Q: What does PET-OMAD-S (machine-learned potential) give for Pb2SeTe (space group R-3m)?
A: The unit cell volume (hexagonal axes) is 370.3 Å³, the number of formula units Z is 3 and the volume per atom is 30.86 Å³.

Q: What does OFR2 give for the mercury magnesium zinc selenide Hg2MgZnSe4 (space group I-4)?
A: The unit cell volume is 421.6 Å³ and the number of formula units Z is 2.

Q: What does r2SCAN give for Rh2Pd3 intermetallic (space group R-3m)?
A: The unit cell volume (hexagonal axes, 15 atoms) is 216.3 Å³.

Q: What does r2SCAN give for Ti2MoRu intermetallic (space group Fm-3m)?
A: The unit cell volume is 239.7 Å³, the number of atoms in the cell is 16 and the volume per atom is 14.98 Å³.

Q: What does HSE06 give for Mg2NiCu3 (space group R-3m)?
A: The unit cell volume (hexagonal axes, Z = 3) is 254.7 Å³.

Q: What does GFN1-xTB (tight binding) give for SnGe7Si4 (space group Cm)?
A: The unit cell volume is 578.4 Å³ and the number of atoms in the cell is 24.

Q: What does r²SCAN+rVV10 give for the hafnium telluride Hf5Te8 (space group C2/m)?
A: The unit cell volume is 735.3 Å³ and the number of formula units Z is 2.

Q: What does r2SCAN give for Sr2Mg3In intermetallic (space group R-3m)?
A: The unit cell volume (hexagonal axes) is 542.0 Å³ and the number of formula units Z is 3.